Calculated properties

Crystal & Symmetry & Theory & Result \\
\hline
Li2ZnSn2 & I41/amd & r2SCAN & EFG asymmetry (Sn) 0.92 \\
TiVW & P4/nmm & r2SCAN & EFG asymmetry (W) 0.00 \\
NaCu3Ru4O12 & Im-3 & r²SCAN+U & EFG asymmetry (Ru) 0.00; unsigned quadrupole coupling constant (QCC) of Ru 10.2 MHz; maximum ruthenium nuclear quadrupole resonance (NQR) frequency 3.05 MHz; electric field gradient V_zz at O -8.78 ×10²¹ V/m²; EFG asymmetry (O) 0.44; unsigned quadrupole coupling constant (QCC) of O 5.43 MHz \\
Na3PS4 & I-43m & r2SCAN & EFG asymmetry (S) 0.00; unsigned quadrupole coupling constant (QCC) of S 32.9 MHz; maximum sulfur nuclear quadrupole resonance (NQR) frequency 16.5 MHz \\